DFT results

- PtCuPS2 in Cmc21, #36: r2SCAN directionally averaged high-frequency permittivity 17.58
- Bi2Se2S in R-3m, #166: r2SCAN+rVV10 and r2SCAN directionally averaged high-frequency permittivity 14.18
- palmierite-type Nb2Ba3O8: r2SCAN directionally averaged high-frequency permittivity 3.56
- ScLaBaO4 in I4mm, #107: r2SCAN directionally averaged high-frequency permittivity 4.46
- Au2BaGeSe4 in I222, #23: r2SCAN+rVV10 and r2SCAN directionally averaged high-frequency permittivity 7.39